Fe$_4$RuIr$_5$ (P4/mmm, No. 123), Mössbauer hyperfine parameters of 99Ru by DFT (r2SCAN) -> isomer shift against Ru metal (Ru) -0.14 mm/s
H$_6$Si$_2$O (P2$_1$2$_1$2$_1$, No. 19) by r²SCAN+rVV10 -> mean electron mass 0.88 electron masses
Ca$_3$Te$_2$Se (Immm, No. 71), holes by HSE06+SOC -> highest power factor over relaxation time (300 K) 3.6 ×10¹⁰ W/(m K² s), highest power factor over relaxation time (600 K) 12 ×10¹⁰ W/(m K² s), highest power factor over relaxation time (900 K) 22 ×10¹⁰ W/(m K² s)
FeNi7Pd2 (P2/m) by DFT (r2SCAN) -> states at the Fermi level 0.96 per eV per atom
CsCl-type YAl by hybrid DFT (HSE06) -> density of states within about 0.4 eV of the Fermi level 0.303 states/eV per atom
Cs$_3$Ce$_2$ScTe$_6$ (C2/m, No. 12) by r²SCAN+rVV10 -> energy of formation -1.60 eV per atom
ZnGa$_2$SiAs$_4$ (I-42m, No. 121) by hybrid DFT (HSE06) -> calculated least direct gap 1.68 eV, calculated band gap with spin-orbit coupling 1.59 eV
LiBaAs (P-6m2, No. 187) by r²SCAN+rVV10 and r²SCAN -> strongest infrared line 360 cm-1, strongest infrared line's intensity 377 km/mol, total infrared intensity 850 km/mol, highest polar longitudinal frequency 383 cm-1